Calculated properties

Q: What does r2SCAN, an upper bound give for aluminium nitride (AlN) (space group Pmn2$_{1}$)?
A: The ferroelectric double-well depth is 0.7 meV/atom and the polarization switching barrier is 106.2 meV/atom.

Task: estimate the r2SCAN, an upper bound result for tetragonal PbTiO3 (space group P4mm).
Answer: ferroelectric double-well depth 29.7 meV/atom and polarization switching barrier 29.7 meV/atom